DFT results

Within DFT-r2SCAN, cubic TiCu24Al7 (space group Fm-3m) is found to have a total magnetic moment per formula unit of 0.00 μ_B.